Computed values

With r2SCAN+rVV10, we obtain for Y8CN3 (R-3m) a M$_{tot}$ (monolayer) of 4.61 μB per formula unit, an overall nucleus-to-nucleus thickness of the 2D sheet of 2.72 Å, a monolayer strain on release from the crystal of -1.2 %, a center-to-center distance between adjacent layers in the bulk of 5.93 Å and a minimum interlayer atom–atom distance of 3.83 Å.